First-principles data

Q: What does AM05 give for TaGe [P2<sub>1</sub>3]?
A: The unit cell volume (Z = 4) is 130.7 Å³ and the volume per atom is 16.34 Å³.

Q: What does DFT (PBE) give for HfTiSiGe [Pmmm]?
A: The unit cell volume is 67.76 Å³ and the number of formula units Z is 1.

Q: What does DFT (PBEsol) give for TiVMo<sub>2</sub>N<sub>4</sub> [P2/m]?
A: The unit cell volume is 74.85 Å³, the number of atoms in the cell is 8 and the volume per atom is 9.357 Å³.

Task: estimate the r2SCAN meta-GGA result for BaSr<sub>2</sub>CaTe<sub>4</sub> [Cmmm].
Answer: unit cell volume 605.4 Å³ and number of formula units Z 2

Task: estimate the r2SCAN meta-GGA result for CaMnSe<sub>2</sub> [R-3m].
Answer: unit cell volume (hexagonal axes) 276.5 Å³ and number of atoms in the cell 12

Task: estimate the PET-OMAD-S (machine-learned potential) result for Ag3AuHg4Te4I4 [Pm].
Answer: unit cell volume 531.9 Å³, number of formula units Z 1 and volume per atom 33.24 Å³

Q: What does PET-MAD-S 1.6 (machine-learned potential) give for AgAs3 [Pm-3m]?
A: The unit cell volume is 76.21 Å³ and the number of formula units Z is 1.

Q: What does r2SCAN meta-GGA give for chalcopyrite BeSiAs<sub>2</sub> [I-42d]?
A: The unit cell volume (16 atoms) is 303.4 Å³ and the volume per atom is 18.96 Å³.

Q: What does BLYP give for Sn2STe [Cm] (remark: doubtful: it relaxed to a cell whose proportions differ from the given one's by over 8%)?
A: The unit cell volume is 273.8 Å³ and the number of formula units Z is 2.

Q: What does r2SCAN meta-GGA give for ScAsP<sub>4</sub> [P2<sub>1</sub>/m]?
A: The unit cell volume is 232.4 Å³ and the number of formula units Z is 2.

Task: estimate the r2SCAN meta-GGA result for ScPd<sub>2</sub>Cu [I4/mmm].
Answer: unit cell volume (Z = 2) 121.3 Å³ and volume per atom 15.16 Å³

Task: estimate the DFT (PBEsol) result for NaLaIn2I6 [R3].
Answer: unit cell volume (hexagonal axes, 30 atoms) 1294 Å³

Task: estimate the SevenNet-0 (machine-learned potential) result for Ba2C2Br [C2/c] (remark: doubtful: it relaxed to a cell whose proportions differ from the given one's by over 8%).
Answer: unit cell volume (Z = 4) 600.9 Å³ and volume per atom 30.05 Å³

Task: estimate the DFT (PBE) result for diamond-cubic Ge.
Answer: unit cell volume 191.9 Å³, number of atoms in the cell 8 and volume per atom 23.99 Å³

Q: What does r2SCAN meta-GGA give for Tl2Au2SiS4 [Ibam]?
A: The unit cell volume (36 atoms) is 888.1 Å³ and the volume per atom is 24.67 Å³.

Task: estimate the BEEF-vdW result for Ni<sub>2</sub>Pd<sub>2</sub>Cu [Cmcm].
Answer: unit cell volume 266.5 Å³, number of formula units Z 4 and volume per atom 13.32 Å³

Task: estimate the r2SCAN+rVV10 result for Ag<sub>7</sub>MnGaSn<sub>3</sub>Te<sub>4</sub>Se<sub>8</sub> [P1].
Answer: unit cell volume 681.8 Å³, number of atoms in the cell 24 and volume per atom 28.41 Å³

Q: What does r2SCAN meta-GGA give for Rh<sub>2</sub>H [P-4m2]?
A: The unit cell volume is 31.77 Å³ and the number of atoms in the cell is 3.

Q: What does r2SCAN meta-GGA give for Sr<sub>2</sub>NF [Fd-3m]?
A: The unit cell volume is 1210 Å³, the number of atoms in the cell is 64 and the volume per atom is 18.91 Å³.

Q: What does r2SCAN meta-GGA give for K<sub>3</sub>CoO<sub>2</sub> [Pnma]?
A: The unit cell volume is 512.9 Å³ and the number of formula units Z is 4.

Task: estimate the r2SCAN meta-GGA result for cubic WO<sub>3</sub>.
Answer: unit cell volume (4 atoms) 54.85 Å³

Task: estimate the PET-OMat-S (machine-learned potential) result for CuSO4 [I-4].
Answer: unit cell volume (12 atoms) 166.0 Å³

Task: estimate the r2SCANh result for In<sub>2</sub>Al<sub>3</sub>As<sub>5</sub> [I-4m2].
Answer: unit cell volume 495.9 Å³ and number of formula units Z 2

Q: What does r2SCAN meta-GGA give for LaPtAgAl<sub>2</sub> [P4/nmm]?
A: The unit cell volume (Z = 2) is 204.2 Å³.